First-principles data

| formula | space group | theory | remark | K_0 [GPa] |
|---|---|---|---|---|
| Sn12Ca3Sr | P4/mmm | r²SCAN | - | 48 |
| Sr3As2 | P-3m1 | PET-OMat-S (machine-learned potential) | doubtful: it relaxed to a cell whose proportions differ from the given one's by over 8% | 27 |